First-principles data

hexagonal Na₃Sb (P6₃/mmc, no. 194) by MACE-MPA-0 (machine-learned potential) → unit cell volume 234.5 Å³, number of formula units Z 2
BiSnBa₃Cs (R3m, no. 160) by r²SCAN → unit cell volume (hexagonal axes) 946.8 Å³, number of formula units Z 3
NpLiI₆ (P3̄1m, no. 162) by r²SCAN+rVV10 → unit cell volume 315.3 Å³, number of atoms in the cell 8
In₃AuBa₃ (C2/m, no. 12) by r²SCAN → unit cell volume 1009 Å³, number of formula units Z 4
Ba2ScBiO2Te3 (Cm) by GGA-PBEsol → unit cell volume 498.3 Å³, number of formula units Z 2
Pd₃Rb₂Se₄ (Fmmm, no. 69) by r²SCAN+rVV10 → unit cell volume (36 atoms) 950.0 Å³, volume per atom 26.39 Å³
AlPd₂Ca (Pmmn, no. 59) by PET-OMat-S (machine-learned potential) → unit cell volume 164.0 Å³, number of atoms in the cell 8
CSi₃ (P4̄m2, no. 115) by SevenNet-0 (machine-learned potential) (remark: doubtful: it relaxed to a cell whose proportions differ from the given one's by over 8%) → unit cell volume (8 atoms) 116.4 Å³, volume per atom 14.55 Å³
NiCoRu₂Y₈ (P422, no. 89) by MACE-MPA-0 (machine-learned potential) → unit cell volume (Z = 1) 288.1 Å³
TlMgBi (P4/nmm) by SevenNet-0 (machine-learned potential) (remark: doubtful: it relaxed to a cell whose proportions differ from the given one's by over 8%) → unit cell volume (Z = 2) 193.6 Å³
Zn₅Hg₂Se₂Te₅ (R3m, no. 160) by optB88-vdW → unit cell volume (hexagonal axes, 42 atoms) 1263 Å³, volume per atom 30.08 Å³
Sc₂PdB₃C₃Bi (P3, no. 143) by r²SCAN → unit cell volume (Z = 1) 137.5 Å³